DFT results

| Compound | Space group | Functional | Conventional cell volume (12 atoms) [Å³] |
|---|---|---|---|
| Pd$_2$LaB$_2$C | I4/mmm | r²SCAN | 161.4 |